Calculated properties

Compound	Symmetry	Theory	Result
CaNbB4	P6/mmm	r2SCAN	cell volume V 62.70 Å³; number of formula units Z 1; volume per atom 10.45 Å³
sulvanite-type Cu3TaS4	-	PBEsol	volume of the unit cell 160.7 Å³; number of atoms in the cell 8
ZrMn6Sn4Ge2	P6/mmm, #191	r2SCAN	volume of the unit cell (13 atoms) 224.1 Å³
ScAl2	P6/mmm, #191	TM	cell volume V (3 atoms) 53.88 Å³; volume per atom 17.96 Å³
Nb2N	I4_1/amd, #141	LDA	cell volume V (12 atoms) 153.9 Å³; volume per atom 12.83 Å³
C26H28N6	P-1, #2	r2SCAN+rVV10	cell volume V (Z = 1) 554.4 Å³
AgCu2GaTe4	Amm2, #38	MACE-MPA-0 (machine-learned potential)	unit cell volume (16 atoms) 459.1 Å³
Mg4ZnO5	Immm, #71	PBEsol	unit cell volume 188.3 Å³; number of atoms in the cell 20
Lu3Hf4Nb3O20	P-1, #2	r2SCANh	cell volume 689.4 Å³; number of formula units Z 2
LiFeHfTiO6	R3, #146	r2SCAN	cell volume V (hexagonal axes) 320.8 Å³; number of formula units Z 3
NaCu3Ge2O6	C2/m	r2SCAN	cell volume (Z = 2) 265.4 Å³
In2NAs	P3m1, #156	PBEsol	volume of the unit cell 254.3 Å³; number of atoms in the cell 12; volume per atom 21.19 Å³
TaW7As8	Cm, #8	r2SCAN	cell volume (32 atoms) 530.2 Å³; volume per atom 16.57 Å³
wurtzite CdTe	P6_3mc, #186	LDA	cell volume 134.3 Å³; number of formula units Z 2; volume per atom 33.57 Å³
BiAlO3	P4mm, #99	rev-vdW-DF2	unit cell volume (Z = 1) 59.54 Å³; volume per atom 11.91 Å³
Pd3Pt3Sn2	Pmmm, #47	r2SCAN	unit cell volume 129.1 Å³; number of formula units Z 1; volume per atom 16.14 Å³
Rh2TaGe	I4/mmm, #139	r2SCAN	volume of the conventional unit cell (Z = 2) 117.7 Å³
BiS2	C2/m	r2SCAN+rVV10	unit cell volume 576.2 Å³; number of atoms in the cell 24
AcVO3	Pm-3m, #221	r2SCAN	unit-cell volume (5 atoms) 62.15 Å³; volume per atom 12.43 Å³
Sc2SnTe	R3m	LDA	unit cell volume (hexagonal axes) 288.2 Å³; number of atoms in the cell 12
rutile GeO2	P42/mnm	HSE06	unit-cell volume 55.62 Å³; number of formula units Z 2
BiTeS4	P1, #1	r2SCAN+rVV10	unit-cell volume (48 atoms) 1322 Å³
Zn3BeS4	I-42m, #121	r2SCAN+rVV10	unit-cell volume (16 atoms) 288.0 Å³; volume per atom 18.00 Å³
IrCo	C2/m, #12	PBEsol	cell volume 97.59 Å³; number of formula units Z 4